{"formula": "BaHf2As2", "sg": "I4/mmm", "xc": "r2SCAN+SOC", "cell volume V (10 atoms) [Å³]": 259.9}